Simulation summary

r2SCAN+rVV10 gives Al2LiNO2 (space group Pnnm) a cell volume V (Z = 4) of 242.2 Å³. BEEF-vdW predicts that AgHfPd (space group P4/nmm) has a unit-cell volume of 111.7 Å³ and a number of atoms in the cell of 6. r2SCAN+rVV10 predicts that AlCdGaTe4 (space group C2221) has a cell volume of 922.6 Å³ and a number of formula units Z of 4. r2SCANh gives Na2YBiO4 (space group P2/m) a volume of the unit cell of 114.4 Å³ and a number of atoms in the cell of 8. r2SCAN+rVV10 predicts that Hf6NZn6 (space group Fd-3m) has a unit cell volume of 1665 Å³, a number of atoms in the cell of 104 and a volume per atom of 16.01 Å³. r2SCAN meta-GGA predicts that IrO6Os2 (space group P42/mnm) has a conventional cell volume (18 atoms) of 191.9 Å³. r2SCAN meta-GGA predicts that AsAuC2Ta4 (space group P-6m2) has a volume of the conventional unit cell of 116.3 Å³ and a number of formula units Z of 1. HSE06 hybrid DFT gives MgCd2Se3 (space group C2/m) a cell volume (Z = 4) of 532.6 Å³. GGA-PBEsol gives CaO6Pd2Sr (space group Amm2) a unit cell volume of 231.3 Å³ and a number of formula units Z of 2. r2SCAN meta-GGA gives fluorite-type CoSi2 (space group Fm-3m) a unit cell volume (12 atoms) of 150.1 Å³. BEEF-vdW predicts that CGe3Si2 (space group I-4m2) has a volume of the conventional unit cell of 224.0 Å³ and a number of formula units Z of 2. GGA-PBEsol predicts that Ti3O4 (space group I4/mmm) has a cell volume V of 136.1 Å³, a number of atoms in the cell of 14 and a volume per atom of 9.723 Å³. PET-OMat-S (machine-learned potential) predicts that hcp lutecium has a unit cell volume of 59.02 Å³ and a number of atoms in the cell of 2. MACE-MPA-0 (machine-learned potential) predicts that IrMn3 (space group Pm-3n) (remark: not the ground state) has a unit-cell volume of 99.21 Å³ and a number of atoms in the cell of 8. MACE-MPA-0 (machine-learned potential) gives Ag3AsO3 (space group R3c) a volume of the conventional unit cell (hexagonal axes) of 617.3 Å³ and a number of atoms in the cell of 42. r2SCAN meta-GGA gives BeLi4O4Zn (space group I-42m) a volume of the unit cell (20 atoms) of 167.2 Å³. GGA-PBE gives Al3AsIn3P3Sb2 (space group Aem2) a volume of the conventional unit cell (48 atoms) of 1278 Å³. r2SCAN+U+rVV10 gives Mn5SnCl12 (space group C2/m) a volume of the conventional unit cell of 859.7 Å³ and a number of atoms in the cell of 36. GGA-PBEsol predicts that AgAu3Ga4O8 (space group R-3m) has a volume of the conventional unit cell (hexagonal axes) of 573.6 Å³ and a number of atoms in the cell of 48. LAK predicts that AuPd (space group Pmmn) has a volume of the unit cell (Z = 2) of 70.93 Å³. r2SCAN meta-GGA predicts that rutile-type PdF2 (space group P42/mnm) has a unit cell volume (6 atoms) of 80.86 Å³. GGA-PBE gives AgAl2Ga4Hf4Zn (space group P-1) a volume of the unit cell of 207.8 Å³ and a number of formula units Z of 1. optB86b-vdW gives MoNi7 (space group P-6m2) a volume of the unit cell (Z = 1) of 89.15 Å³. HSE06 hybrid DFT gives CHf4NZr4 (space group C2/m) a cell volume of 378.0 Å³ and a number of atoms in the cell of 20. MACE-MPA-0 (machine-learned potential) predicts that O4PtRu (space group Cmmm) has a unit cell volume (Z = 2) of 133.7 Å³. r2SCAN+U+rVV10 gives BiO5Ti2 (space group P-1) a conventional cell volume of 1022 Å³ and a number of atoms in the cell of 80. GGA-PBEsol gives In2O6SnZn (space group R3) a unit cell volume (hexagonal axes) of 361.6 Å³ and a number of formula units Z of 3. WC gives As2Ga3P (space group Imm2) a cell volume of 266.3 Å³ and a number of atoms in the cell of 12. r2SCAN meta-GGA gives As2GeMn3 (space group P63/mmc) a volume of the conventional unit cell (Z = 2) of 205.0 Å³ and a volume per atom of 17.08 Å³. PET-OMat-S (machine-learned potential) predicts that Ca4La (space group R-3m) has a unit-cell volume (hexagonal axes) of 613.2 Å³ and a number of atoms in the cell of 15. r2SCAN meta-GGA gives Al7GaSb8 (space group P3m1) a volume of the conventional unit cell (16 atoms) of 470.4 Å³. MACE-MPA-0 (machine-learned potential) gives Co5Cr (space group Cmmm) a cell volume (Z = 2) of 130.1 Å³.